formula; space group; case; method; remark; ω_max(Γ) [cm-1]
SrNiCuSi; R3m; -; PET-OMat-S (machine-learned potential); without LO-TO splitting; 338
CsGeS3; No. 2; -; PET-OMat-S (machine-learned potential); without LO-TO splitting; 400
YHf2N3; No. 164; uniaxial [0001] strain of -2%; PBEsol; without LO-TO splitting; 543
B5PAs3Sb; R3m; -; r2SCAN; without LO-TO splitting; 766